DFT results

According to PBE, Co5Hf [P6/mmm] has a volume of the conventional unit cell of 77.10 Å³ and a number of formula units Z of 1.
At the r²SCAN+rVV10 level, ZnMgGe2As4 [I-4] shows a cell volume V of 373.6 Å³ and a number of formula units Z of 2.